DFT results

Q: What does PET-OMAD-S (machine-learned potential) give for In5GaAs6 in P3m1?
A: The unit cell volume is 328.5 Å³ and the number of formula units Z is 1.

Task: estimate the r²SCAN result for LaRh$_3$B$_2$ in P6/mmm.
Answer: unit-cell volume 81.78 Å³, number of formula units Z 1 and volume per atom 13.63 Å³

Q: What does rSCAN give for CsCl-type NbRu?
A: The unit cell volume (Z = 1) is 31.42 Å³ and the volume per atom is 15.71 Å³.

Q: What does r2SCAN+rVV10 give for Cs2RbGaBr4 in Imma?
A: The cell volume (Z = 4) is 1299 Å³.

Task: estimate the PBE result for B$_2$NP in P3m1.
Answer: unit cell volume (Z = 1) 35.40 Å³

Task: estimate the BEEF-vdW result for YPdMgGe2 in I-4m2.
Answer: unit-cell volume (10 atoms) 193.8 Å³ and volume per atom 19.38 Å³

Task: estimate the r²SCAN result for Li$_3$NdMg$_2$Pt$_3$ in Amm2.
Answer: unit cell volume (Z = 2) 320.2 Å³

Task: estimate the r²SCAN result for FeNi in Pm-3m.
Answer: unit-cell volume (Z = 1) 22.95 Å³

Q: What does MACE-MPA-0 (machine-learned potential) give for UAl2 in Fd-3m?
A: The cell volume is 457.1 Å³ and the number of formula units Z is 8.

Task: estimate the PBEsol result for SrV$_2$As$_2$ in P-3m1.
Answer: unit cell volume (Z = 1) 101.4 Å³

Q: What does PBEsol give for ZrVNbSb in I4/mmm?
A: The volume of the unit cell is 292.4 Å³ and the number of atoms in the cell is 16.

Task: estimate the SevenNet-l3i5+D3(BJ) (machine-learned potential) result for LuScO2Br2 in P4mm.
Answer: conventional cell volume 112.3 Å³, number of formula units Z 1 and volume per atom 18.72 Å³